Calculated properties

Calculations on 1T-PdSe2 (uniaxial strain ε = +2% along [0001]) with MACE-MPA-0 (machine-learned potential) yield a lowest optical phonon at the zone centre (negative if imaginary) of 104.8 cm⁻¹.

With r2SCAN, we obtain for Nb4SiB (space group P4/mcc) a mean Bader charge (Nb) of 0.66 e, a mean Bader charge (Si) of -1.19 e and a mean Bader charge (B) of -1.47 e.

Calculations on antifluorite Li2Te with HSE06 yield a formation energy of -1.17 eV per atom. As measured, it has a formation enthalpy of -355.64 kJ/mol (298.15 K).

Calculations on LiMo3O8 (space group C2/m) with r2SCAN+U yield a largest spin moment within a sphere of 1.68 μB.